Task: estimate the r²SCAN result for MgIr₄Al₃ (space group P4/mmm).
Answer: energy above hull 0.0 meV/atom, cohesive energy 6.07 eV/atom, states at Fermi level 0.13 per eV per atom, unenhanced Sommerfeld coefficient 2.48 mJ/(mol K²), density 13.33 g/cm³ and formation energy with spin-orbit coupling -0.920 eV/atom

Task: estimate the r²SCAN+rVV10 result for amorphous Ag18Te82 (remark: a learned potential made the glass).
Answer: vibrational entropy at 300 K 6.24 k_B per atom and zero-point energy 15.6 meV/atom

Task: estimate the r²SCAN result for Cs2UO4 (space group I4/mmm).
Answer: vibrational entropy (50 K) 33.6 J/(mol K), vibrational entropy (100 K) 84.7 J/(mol K), vibrational entropy (200 K) 165.2 J/(mol K), vibrational entropy (298 K) 222.6 J/(mol K), vibrational entropy (600 K) 335.3 J/(mol K) and vibrational entropy (1000 K) 422.1 J/(mol K)
Experimentally, Cs2UO4 (I4/mmm) has a standard entropy of 219.7 J/(mol K) (298 K).

Task: estimate the r²SCAN result for Cu₂BS₃ (space group Cc).
Answer: energy above hull 2 meV/atom, cohesive energy 4.22 eV/atom, states at Fermi level 0.53 per eV per atom, unenhanced Sommerfeld coefficient 7.50 mJ/(mol K²) and density 4.28 g/cm³

Q: What does r²SCAN, harmonic, at constant volume give for GaTi₃N₂ (space group P6₃/mmc)?
A: The harmonic heat capacity at 298 K by r2SCAN is 117.6 J/(mol K).

Q: What does PBEsol+DMFT give for W₂Au₁₀Zn₃Pd (space group Amm2)?
A: The electronic heat capacity coefficient γ is 15.54 mJ/(mol K²).

Q: What does r²SCAN give for Mg₆IrZn₁₂ (space group R3̄)?
A: The energy above hull is 91 meV/atom, the cohesive energy is 1.98 eV/atom, the states at Fermi level is 0.29 per eV per atom, the unenhanced Sommerfeld coefficient is 12.9 mJ/(mol K²), the density is 5.99 g/cm³ and the formation energy with spin-orbit coupling is -0.134 eV/atom.

Task: estimate the r²SCAN result for Y6Al2SiS14 (space group P3).
Answer: isochoric heat capacity (50 K) 108 J/(mol K), isochoric heat capacity (100 K) 281 J/(mol K), isochoric heat capacity (200 K) 451 J/(mol K), isochoric heat capacity (298 K) 508 J/(mol K), isochoric heat capacity (600 K) 557 J/(mol K) and isochoric heat capacity (1000 K) 568 J/(mol K)

Task: estimate the r²SCAN+rVV10 result for KLaS₂ (potassium lanthanum sulfide) (space group R3̄m).
Answer: isochoric heat capacity (50 K) 30.0 J/(mol K), isochoric heat capacity (100 K) 65.6 J/(mol K), isochoric heat capacity (200 K) 88.8 J/(mol K), isochoric heat capacity (298 K) 94.4 J/(mol K), isochoric heat capacity (600 K) 98.4 J/(mol K) and isochoric heat capacity (1000 K) 99.2 J/(mol K)

Q: What does PBEsol+DMFT give for Ta₄V₃W (space group P4/mmm)?
A: The electronic heat capacity coefficient γ is 35.696 mJ/(mol K²).

Q: What does PET-OMAD-S (machine-learned potential) give for TaV2N3 (space group R32)?
A: The lowest optical phonon at the zone centre (negative if imaginary) is 283.5 cm⁻¹, the mean linear thermal expansion coefficient at 300 K is 5.396 10⁻⁶/K, the thermal expansion coefficient across the c axis at 300 K is 5.039 10⁻⁶/K, the thermal expansion coefficient along the c axis at 300 K is 6.109 10⁻⁶/K, the mean Grüneisen parameter at 300 K is 1.560 and the heat capacity at constant pressure at 300 K is 107.10 J/(mol K).

Q: What does PBEsol+DMFT give for PdSiP₂ (space group Ima2)?
A: The electronic heat capacity coefficient γ is 3.128 mJ/(mol K²).

Task: estimate the PBEsol+DMFT result for Ni₈Cu₂Au (space group C2/m).
Answer: electronic heat capacity coefficient γ 168.5 mJ/(mol K²)

Task: estimate the r²SCAN result for Hf₂GeSb₃ (space group P4̄m2).
Answer: energy above hull 4 meV/atom, cohesive energy 4.53 eV/atom, states at Fermi level 0.32 per eV per atom, unenhanced Sommerfeld coefficient 4.56 mJ/(mol K²), density 9.87 g/cm³ and formation energy with spin-orbit coupling -0.492 eV/atom

Q: What does r²SCAN give for CaRhZn₂ (space group Cmcm)?
A: The energy above hull is 44 meV/atom, the cohesive energy is 3.06 eV/atom, the states at Fermi level is 0.38 per eV per atom, the unenhanced Sommerfeld coefficient is 3.64 mJ/(mol K²) and the density is 6.05 g/cm³.

Q: What does r²SCAN+rVV10 give for CaSc₂Te₄ (space group P2/m)?
A: The isochoric heat capacity (50 K) is 71.4 J/(mol K), the isochoric heat capacity (100 K) is 128.1 J/(mol K), the isochoric heat capacity (200 K) is 160.3 J/(mol K), the isochoric heat capacity (298 K) is 168.0 J/(mol K), the isochoric heat capacity (600 K) is 172.9 J/(mol K) and the isochoric heat capacity (1000 K) is 174.3 J/(mol K).

Task: estimate the r²SCAN+rVV10 result for a-In–Sn–Ge–O (20.6 at.% In, 13.6 at.% Sn, 2.6 at.% Ge and 63.2 at.% O) (remark: a learned potential made the glass).
Answer: vibrational entropy at 300 K 2.53 k_B per atom and zero-point energy 65.1 meV/atom

Task: estimate the r²SCAN+rVV10 result for InSbSe (space group Pm).
Answer: isochoric heat capacity (50 K) 33.9 J/(mol K), isochoric heat capacity (100 K) 56.4 J/(mol K), isochoric heat capacity (200 K) 69.0 J/(mol K), isochoric heat capacity (298 K) 72.0 J/(mol K), isochoric heat capacity (600 K) 74.1 J/(mol K) and isochoric heat capacity (1000 K) 74.7 J/(mol K)

Task: estimate the r²SCAN+rVV10 result for Cs3Mg2Cl7 (space group I4/mmm).
Answer: vibrational entropy (50 K) 71 J/(mol K), vibrational entropy (100 K) 186 J/(mol K), vibrational entropy (200 K) 356 J/(mol K), vibrational entropy (298 K) 468 J/(mol K), vibrational entropy (600 K) 672 J/(mol K) and vibrational entropy (1000 K) 824 J/(mol K)

Q: What does r²SCAN, harmonic, at constant volume give for Ag₄SiO₄ (silver orthosilicate) (space group P4₂/n)?
A: The harmonic heat capacity at 298 K by r2SCAN is 177.3 J/(mol K).

Task: estimate the PBEsol+DMFT result for Sr₂Rh₄NiP₃ (space group P4̄m2).
Answer: electronic heat capacity coefficient γ 26.27 mJ/(mol K²)

Task: estimate the PBEsol result for hcp barium (Ba) (space group P6₃/mmc).
Answer: lowest optical phonon at the zone centre (negative if imaginary) 28.26 cm⁻¹, mean linear thermal expansion coefficient at 300 K 18.50 10⁻⁶/K, thermal expansion coefficient across the c axis at 300 K 17.22 10⁻⁶/K, thermal expansion coefficient along the c axis at 300 K 21.04 10⁻⁶/K, mean Grüneisen parameter at 300 K 0.628 and heat capacity at constant pressure at 300 K 26.22 J/(mol K)
When it is measured, the heat capacity is 26.4 J/(mol K) (II, 298 K). When Ba (Im-3m) is measured, the linear thermal expansion coefficient is 18 10⁻⁶/K (273 to 373 K), the linear thermal expansion coefficient is 19 10⁻⁶/K (mean, mostly over 0-100 C) and the linear thermal expansion coefficient is 19.9 10⁻⁶/K. When Ba (bcc, Im-3m) is measured, the Grüneisen parameter is 0.9.

Q: What does r²SCAN+rVV10 give for Ba₄Fe₂S₄I₅ (space group I4/m)?
A: The vibrational entropy (50 K) is 128 J/(mol K), the vibrational entropy (100 K) is 290 J/(mol K), the vibrational entropy (200 K) is 504 J/(mol K), the vibrational entropy (298 K) is 642 J/(mol K), the vibrational entropy (600 K) is 897 J/(mol K) and the vibrational entropy (1000 K) is 1086 J/(mol K).

Task: estimate the r²SCAN result for Pd4Sb (space group I4/m).
Answer: energy above hull 15 meV/atom, cohesive energy 4.13 eV/atom, states at Fermi level 0.46 per eV per atom, unenhanced Sommerfeld coefficient 5.40 mJ/(mol K²), density 11.41 g/cm³ and formation energy with spin-orbit coupling -0.337 eV/atom